First-principles data

Within an optimally tuned hybrid (PBE-based), orthorhombic LiCaN (lithium calcium nitride) [Pnma, no. 62] is found to have a calculated energy difference ΔEg between the smallest direct and fundamental band gaps using the optimally tuned (OT) hybrid of 0.00 eV, a tuned SR EXX fraction of 17.3 % and a ⟨r²⟩ − ⟨r⟩² of the Wannier function used for tuning of 1.97 Å².
Tl4SiS4 [Cc] was studied in an optimally tuned hybrid (PBE-based, with a spin-orbit correction), where its calculated energy difference ΔEg between the smallest direct and fundamental band gaps using the optimally tuned (OT) hybrid equals 0.28 eV.